Simulation summary

Sn2Co2Y in P2_1/m / r2SCAN / maximum sphere-projected spin moment: 1.43 μ_B
GaIn2Hf3 in P-1 / r2SCAN / average volume per atom: 20.9 Å3/atom
Zn3CsF9 in P6/mmm / r2SCAN / 3d-projected local density of states at the Fermi level per eV per zinc atom: 0.50 / 2p-projected local density of states at the Fermi level per eV per fluorine atom: 0.35
C12H26Cl2N2O2 in P-1 / r2SCAN+rVV10 / electron occupation of the 2p subshell per nitrogen atom: 3.6 / centroid of the occupied N 2p PDOS (E_VBM = 0): -7.10 eV / electron occupation of the 3p subshell per chlorine atom: 5.7 / centroid of the occupied Cl 3p PDOS (E_VBM = 0): -0.50 eV
Nd6N3S4Br in Pnma / r2SCAN (remark: 4f levels left out) / energy above hull (E_hull): 0.0 meV atom⁻¹ / D_calc: 5.85 g cm⁻³
CrAlInF6 in C2 / r2SCAN + SOC / m_orb(Cr) for M ∥ [1 0 −0.89]: -0.036 μ_B
Ga2Pd2Sm in I4/mmm / r2SCAN / r2SCAN electron-phonon resistivity at 300 K in the lowest-resistivity direction, including any SOC correction: 23.01 μΩ·cm
Mn2CaSr4O6S2 in P-4m2 / r2SCAN / net magnetic moment μ: 0.53 μB per atom
RhKF6 in R-3m / r2SCAN / energy above hull (E_hull): 0.0 meV atom⁻¹ / cohesive energy of the solid: 3.51 eV per atom / D_calc: 3.60 g cm⁻³
delafossite LaCuO2 in R-3m, at 300 K / r2SCAN / κph ∥ a: 12 W/mK / phonon thermal conductivity along b: 12 W/mK / phonon thermal conductivity parallel to c: 19 W/mK
CaCl2-type platinum dioxide, negative charge carriers (e⁻) / r2SCAN + SOC (remark: The undoped crystal's own electrons and holes change the coefficient by 10 μV/K or more up to 10¹⁸ per cm³ at 600 K and up to 10²⁰ at 900 K, and the second set's often at heavier doping and lower temperature too. Those values hang on the gap, and on giving electrons and holes the same relaxation time. r2SCAN usually makes a gap too narrow. HSE06 gives these bands a gap of 2.04 eV) / maximum S²σ/τ at 300 K: 35 ×10¹⁰ W/(m K² s) / maximum S²σ/τ at 600 K: 78 ×10¹⁰ W/(m K² s) / maximum S²σ/τ at 900 K: 110 ×10¹⁰ W/(m K² s)
Ag3LiRb2F12 in R-3 / r2SCAN / minimum Ag–F interatomic distance: 1.92 Å / minimum Li–F interatomic distance: 2.02 Å / minimum Rb–F interatomic distance: 2.87 Å
rock-salt PbSe in Fm-3m / r2SCAN+rVV10 / band gap pressure coefficient: -63.0 meV/GPa / calculated band-gap deformation potential dE_g/d ln V: 3.41 eV / calculated V(∂Eg^dir/∂V): 3.41 eV / bulk modulus B: 54.2 GPa [observed: pressure slope of the gap = -80 meV/GPa, bulk modulus = 54 GPa (clausthalite)]
Pd3W(1 0 0) slab in Pmmn, film 4.5 angstroms in thickness / rev-vdW-DF2 / density of electronic states g(E) within roughly 0.2 eV on either side of the Fermi level: 0.753 states/eV per atom
PtS2 in P-3m1, temperature: 300 / derived from AMSET without the carriers' screening of phonons (r2SCAN's bands fitted to HSE06's, with spin-orbit coupling), and from the phonons' Boltzmann equation (r2SCAN+rVV10) / maximum p-type thermoelectric figure of merit at 600 K (κL scaled from 300 K): 0.040
Ca2Rh3IrSb4 in P-4m2 / r2SCAN / DOS at EF: 0.54 per eV per atom